Computed values

* ScHf₂TiP₄ [P2/m]: r2SCAN shortest Ti–P distance 2.56 angstrom, shortest Hf–P distance 2.59 angstrom, shortest Sc–P distance 2.60 angstrom
* Cs₁₂Ag₅BiCuTa₅Te₂₄ [F222]: r2SCAN calculated density 5.23 g cm⁻³, energy relative to competing phases 23 meV/atom, E_coh per atom 3.34 eV per atom
* FeScF₆ [R3̄]: r2SCAN E_f -3.4 eV per atom
* YbCoB5O10 [P21/c]: HSE06 calculated direct band gap 3.46 eV
* Al7P2N3Sb2 [Cm]: PET-MAD-S 1.6 (machine-learned potential) lowest q = 0 optical phonon frequency ν_opt (minus sign if imaginary) 65.42 cm-1
* TlAgHgF₆ [P4₂nm]: r2SCAN interband threshold energy Eib 3.31 eV, solar absorptance of an opaque sample 91 %, visible transmittance T_vis at a film thickness of 10 nm 90 %, hyperbolic spectral bandwidth Δ(ħω) 0.00 eV, absorptive part ε2 of the interband dielectric function averaged from 800 to 2500 nm 0.64
* BaMg₅Sb₄ [P3̄m1]: r2SCAN and r2SCAN+rVV10 electronic contribution to the dielectric constant 10.0, ionic part of the relative permittivity 11.0, real part of the refractive index 3.16, refractive index anisotropy (Δn) 0.113, sub-bandgap reflectance 0.270, electronic polarizability volume 51.9 Å³ per formula unit
* SrV2O(PO4)2 [Pnma]: r2SCAN+U ratio of bulk to shear moduli (K/G) 2.22, longitudinal elastic wave velocity (vl) 6.56 km s⁻¹, S-wave velocity VS 3.48 km s⁻¹, mean sound speed 3.89 km s⁻¹, θD 498 K, minimum lattice thermal conductivity κ_min 1.4 W/(m·K)
* zircon (ZrSiO₄), Hᵢ: HSE06 (+/−) CTL above the VBM 4.70 eV, (+/−) CTL below the CBM 1.75 eV
* NiIrGe₂ [Pmn2₁]: r2SCAN elastic shear modulus 85.7 GPa, elastic modulus (E) 220 GPa, transverse contraction ratio 0.28, calculated density 11.3 g cm⁻³, bulk modulus under hydrostatic loading 167 GPa, universal elastic anisotropy index 0.38
* CaCu₃Mn₃RuO₁₂ [R3̄]: HSE06 magnitude of the largest Mn magnetic moment within atomic spheres 2.69 μB, magnitude of the largest Ru magnetic moment within atomic spheres 1.08 μB, magnitude of the largest Cu magnetic moment within atomic spheres 0.71 μB
* La₂CeBr₆ [C2/m]: r2SCAN+rVV10 energy above the convex hull 81 meV/atom, E_coh per atom 4.38 eV per atom, calculated density 5.00 g cm⁻³